First-principles data

[r2SCAN meta-GGA] hexagonal Al₃BS₆ in #173: mean linear thermal expansion at 300 K in the full quasi-harmonic approximation by r2SCAN = 6.2 10⁻⁶/K, share of the positive part of the expansion at 300 K that modes with a negative Grüneisen parameter cancel, by r2SCAN = 3 %